Calculated properties

Compound; Symmetry; Theory; Result
Ag7PdF4; P2/m; r²SCAN; "cell volume (12 atoms) 175.8 Å³; volume per atom 14.65 Å³"
trigonal TiLiNa₂Cl₆; P3̄m1, No. 164; HSE; "cell volume 268.2 Å³; number of formula units Z 1"
copper (Cu); -; GGA-PBEsol; "cell volume 45.41 Å³; number of atoms in the cell 4"
B1 silicon carbide; -; PBE+D3; "cell volume 65.88 Å³; number of formula units Z 4; volume per atom 8.235 Å³"